Simulation summary

| compound | space group | system | expt. | functional | result |
|---|---|---|---|---|---|
| NaCl-type TbAs | - | - | - | GGA-PBE | density 7.77 g/cm³; energy above competing phases -363 meV/atom; states at Fermi level 0.11 per eV per atom |
| YPtAs-type BaPtAs | P63/mmc | - | - | r2SCAN+rVV10 | density 8.80 g/cm³; energy above competing phases 26 meV/atom; cohesive energy 4.93 eV/atom; states at Fermi level 0.56 per eV per atom |
| body-centered tetragonal In | - | at 2 GPa | In (face-centred tetragonal, I4/mmm) at ambient pressure: density = 7.3 g/cm³ (293.2 K) | GGA-PBEsol | density 7.762 g/cm³; change in volume -3.930 % |
| AlBeB₂ | Cmcm, orthorhombic | - | - | r2SCAN+rVV10 | density 2.89 g/cm³; cohesive energy 5.05 eV/atom; states at Fermi level 0.165 per eV per atom |
| Y₂S | R-3m, rhombohedral | - | - | r²SCAN | density 4.47 g/cm³; energy above competing phases 42 meV/atom; cohesive energy 5.21 eV/atom; states at Fermi level 0.59 per eV per atom |
| IrLaH₆ | R-3m, rhombohedral | - | - | r²SCAN | density 7.46 g/cm³; energy above competing phases -88 meV/atom; cohesive energy 3.74 eV/atom |
| Sn₂NiBaSb | I4mm, tetragonal | - | - | r²SCAN | density 7.11 g/cm³; energy above competing phases 45 meV/atom; cohesive energy 3.66 eV/atom; states at Fermi level 0.22 per eV per atom |
| Ga₂ZnNi₃ | P6/mmm, hexagonal | - | - | r²SCAN | density 7.61 g/cm³; energy above competing phases 66 meV/atom; cohesive energy 3.81 eV/atom; states at Fermi level 0.36 per eV per atom |
| Au₂PdHf | Pmmn, orthorhombic | - | - | r²SCAN | density 16.41 g/cm³; energy above competing phases -13 meV/atom; cohesive energy 4.98 eV/atom; states at Fermi level 0.35 per eV per atom |
| BaHgIn | Imm2 | - | - | r²SCAN | density 7.81 g/cm³; energy above competing phases -8 meV/atom; cohesive energy 2.26 eV/atom; states at Fermi level 0.43 per eV per atom |
| Cs2NaNpCl6 | Fm-3m | - | - | r2SCAN+rVV10 | density 3.87 g/cm³; cohesive energy 3.95 eV/atom |
| Rh₂MgU | Fm-3m, cubic | - | - | r²SCAN | density 10.97 g/cm³; energy above competing phases 110 meV/atom; cohesive energy 5.05 eV/atom; states at Fermi level 1.15 per eV per atom |